When rhombohedral CaZn3SeTe3 in R3m is calculated with optB86b-vdW, the volume of the conventional unit cell (hexagonal axes) is 729.2 Å³, the number of formula units Z is 3 and the volume per atom is 30.38 Å³.
We ran LAK on HfRu3 in Pm-3m and found that its volume of the conventional unit cell is 62.97 Å³ and its number of atoms in the cell is 4.
When tetragonal TiCoAl5 in P4/mmm is calculated with EAM (force field) (remark: doubtful: it relaxed to a cell whose proportions differ from the given one's by over 8%), the volume of the conventional unit cell (7 atoms) is 120.7 Å³ and the volume per atom is 17.24 Å³.
We ran DFT-PBE on tetragonal NbCo2Ga in P4/mmm and found that its volume of the conventional unit cell is 52.38 Å³, its number of atoms in the cell is 4 and its volume per atom is 13.09 Å³.
We ran PET-OMAD-S (machine-learned potential) on MgZn2Te3 in P3m1 and found that its volume of the conventional unit cell (12 atoms) is 356.1 Å³.
We ran DFT (LDA) on rhombohedral MnZnTe2 in R3m (remark: not the ground state) and found that its volume of the conventional unit cell (hexagonal axes) is 334.7 Å³ and its number of atoms in the cell is 12.
When trigonal MgBePH in P3m1 is calculated with DFT (LDA), the volume of the conventional unit cell is 45.80 Å³, the number of formula units Z is 1 and the volume per atom is 11.45 Å³.
When monoclinic Y4InGaN6 in P2/m is calculated with PET-OMat-S (machine-learned potential), the volume of the conventional unit cell is 163.5 Å³, the number of formula units Z is 1 and the volume per atom is 13.62 Å³.
We ran DFT-PBEsol on rock-salt rubidium chloride and found that its volume of the conventional unit cell is 279.1 Å³ and its number of atoms in the cell is 8.
We ran DFT-r2SCAN on B2AsSb in R3m and found that its volume of the conventional unit cell (hexagonal axes) is 191.4 Å³ and its number of formula units Z is 3.
When tetragonal AgInSn2 in P4/mmm is calculated with MACE-MPA-0 (machine-learned potential), the volume of the conventional unit cell is 101.2 Å³ and the number of formula units Z is 1.
When Hf6CrPb2 in P-62m is calculated with OFR2, the volume of the conventional unit cell (9 atoms) is 189.3 Å³.
We ran r2SCAN+rVV10 on monoclinic CaInLiS3 in C2/m and found that its volume of the conventional unit cell (24 atoms) is 477.2 Å³ and its volume per atom is 19.89 Å³.
When Cd7Sn in P4/mmm is calculated with DFT-PBE, the volume of the conventional unit cell is 181.7 Å³ and the number of atoms in the cell is 8.
We ran r2SCAN+D4 on AlGaSb2 in P-4m2 and found that its volume of the conventional unit cell is 115.6 Å³, its number of formula units Z is 1 and its volume per atom is 28.90 Å³.
When orthorhombic SrGa2Te2Se2 in Fddd is calculated with DFT-HSE06, the volume of the conventional unit cell (Z = 32) is 6801 Å³ and the volume per atom is 30.36 Å³.
When monoclinic AlGaS2Te in Cc is calculated with DFT-HSE06, the volume of the conventional unit cell is 518.9 Å³ and the number of formula units Z is 4.
We ran r2SCAN+U on rhombohedral PbFeO3 in R-3 and found that its volume of the conventional unit cell (hexagonal axes, Z = 6) is 388.2 Å³ and its volume per atom is 12.94 Å³.
We ran DFT-r2SCAN on tetragonal TiW8 in I4/mmm and found that its volume of the conventional unit cell is 285.5 Å³, its number of formula units Z is 2 and its volume per atom is 15.86 Å³.
When NiAs-type iron telluride is calculated with DFT-PBEsol, the volume of the conventional unit cell (4 atoms) is 73.54 Å³ and the volume per atom is 18.39 Å³.
We ran DFT (LDA) on Sc3TiRh2 in P4mm and found that its volume of the conventional unit cell (Z = 1) is 103.4 Å³ and its volume per atom is 17.24 Å³.
When Sr2AlO3Cl in P4/nmm is calculated with DFT-r2SCAN, the volume of the conventional unit cell is 212.4 Å³ and the number of atoms in the cell is 14.
When tetragonal TaMoN in P4/nmm is calculated with PET-MAD-S 1.6 (machine-learned potential), the volume of the conventional unit cell (Z = 2) is 74.29 Å³.
When tetragonal Mn3FeAl4 in I4/mmm is calculated with DFT-r2SCAN, the volume of the conventional unit cell (16 atoms) is 218.2 Å³.
When trigonal Ag2CuAu3 in P3m1 is calculated with DFT-PBEsol, the volume of the conventional unit cell (Z = 1) is 97.57 Å³.
We ran rSCAN on RaPbSe2 in R-3m and found that its volume of the conventional unit cell (hexagonal axes, 12 atoms) is 414.7 Å³.
We ran HSEsol on Na3NbO4 in P2/c and found that its volume of the conventional unit cell (16 atoms) is 189.0 Å³.
We ran DFT-r2SCAN on rhombohedral YPd2CuAl4 in R-3m and found that its volume of the conventional unit cell (hexagonal axes, Z = 3) is 401.3 Å³.
We ran MACE-MPA-0 (machine-learned potential) on monoclinic In3P2As in Cm and found that its volume of the conventional unit cell is 661.9 Å³ and its number of formula units Z is 4.
When marokite (CaMn2O4) is calculated with HSE06+D3, the volume of the conventional unit cell is 297.1 Å³ and the number of formula units Z is 4.
When orthorhombic Sc6Pb5 in Ibam is calculated with DFT-r2SCAN, the volume of the conventional unit cell is 1081 Å³ and the number of atoms in the cell is 44.
When BaCu2P2 in P4/nmm is calculated with MACE-MPA-0 (machine-learned potential), the volume of the conventional unit cell (10 atoms) is 185.9 Å³ and the volume per atom is 18.59 Å³.